First-principles data

compound  symmetry  system  functional  longest Cu bond length in the first coordination shell [Å]  out-of-plane strain normal to (010) [%]
SnCu2Te3  Imm2  ε_biax = +1.5% in the (010) plane  DFT (r2SCAN)  2.601  -1.023